Simulation summary

[PET-OMat-S (machine-learned potential)] wurtzite AlP: conventional cell volume (Z = 2) = 83.54 Å³
[DFT-r2SCAN] CdSc2S4 (space group I-4): unit-cell volume = 376.7 Å³, number of atoms in the cell = 14
[DFT-PBEsol] CsRbZn2Sb2 (space group P-3m1): unit cell volume = 204.1 Å³, number of atoms in the cell = 6
[DFT-r2SCAN] Rb7Hf2Re3O12(BO3)4 (space group P3): volume of the unit cell (Z = 1) = 679.2 Å³
[r²SCAN+rVV10] SnMoN2 (space group P21/m): unit cell volume (8 atoms) = 105.0 Å³, volume per atom = 13.12 Å³
[DFT-r2SCAN] LaCuO2 (space group P63/mmc): unit cell volume = 144.6 Å³, number of formula units Z = 2
[PET-OMat-S (machine-learned potential)] ZrB12 (space group Fm-3m): conventional cell volume (52 atoms) = 405.9 Å³
[DFT-r2SCAN] CrB-type LaGa: volume of the conventional unit cell (Z = 4) = 224.4 Å³
[DFT-r2SCAN] K3AuGe4 (space group Pmmn): volume of the conventional unit cell = 485.1 Å³, number of atoms in the cell = 16, volume per atom = 30.32 Å³
[PBE0] In4GaAsSb4 (space group Imm2): volume of the unit cell (20 atoms) = 645.6 Å³
[SevenNet-l3i5 (machine-learned potential)] BaCaHf2O6 (space group Amm2): cell volume V (20 atoms) = 288.5 Å³
[r²SCAN+rVV10] Ge2SbTe3Cl (space group R3m): unit cell volume (hexagonal axes) = 596.2 Å³, number of formula units Z = 3, volume per atom = 28.39 Å³
[DFT-r2SCAN] LiLuF4 (space group I41/a): volume of the unit cell (Z = 4) = 274.3 Å³
[DFT-r2SCAN] NiRh6Cu (space group C2/m): unit-cell volume = 210.6 Å³, number of atoms in the cell = 16
[DFT-r2SCAN] YIrGe2 (space group Immm): cell volume (Z = 8) = 606.1 Å³
[DFT-PBE] B1 CdTe: unit cell volume = 230.4 Å³, number of formula units Z = 4
[DFT-r2SCAN] Ca20Si8O33(CO3)3 (space group P1): conventional cell volume = 968.7 Å³, number of formula units Z = 1
[DFT-r2SCAN] LaPd2 (space group P6/mmm): conventional cell volume = 67.76 Å³, number of formula units Z = 1
[PBE+U] O3-NaScO2: unit cell volume (hexagonal axes) = 144.1 Å³, number of atoms in the cell = 12, volume per atom = 12.01 Å³
[r²SCAN+rVV10] Mg2La3In (space group P4/mmm): volume of the unit cell = 185.7 Å³, number of atoms in the cell = 6
[BEEF-vdW] LaSeO3Cl (space group P21/m): cell volume V (Z = 2) = 291.0 Å³
[r²SCAN+D4] C8O4Te2 (space group Pnnm): volume of the unit cell (28 atoms) = 453.0 Å³
[r²SCAN+D3(BJ)] 1T-NbSe2 (space group P-3m1): volume of the unit cell (3 atoms) = 65.59 Å³
[DFT-r2SCAN] CoNi2Os2Pt4 (space group I4/mmm): unit cell volume (Z = 2) = 245.2 Å³
[AM05] SnSiO4 (space group Cmmm): cell volume = 121.7 Å³, number of formula units Z = 2
[DFT-r2SCAN] YCoGe2 (space group Cmcm): conventional cell volume (Z = 4) = 280.2 Å³, volume per atom = 17.51 Å³
[DFT-r2SCAN] LiCaFeF6 (space group P42/m): unit cell volume (18 atoms) = 237.2 Å³
[DFT-r2SCAN] BaSm4Si3O12Se (space group P63): unit cell volume (Z = 2) = 587.6 Å³
[PET-OMat-S (machine-learned potential)] Pt3PdSi4 (space group Pm): conventional cell volume (Z = 1) = 122.1 Å³
[r²SCAN+rVV10] Rb2Tl3I5 (space group C2/m): unit-cell volume (Z = 2) = 898.0 Å³
[PET-OMat-S (machine-learned potential)] CoRh4Ni2Cu (space group P4mm): volume of the unit cell = 101.4 Å³, number of atoms in the cell = 8
[DFT-r2SCAN] Ba3PN (space group Pnma): cell volume (Z = 4) = 586.4 Å³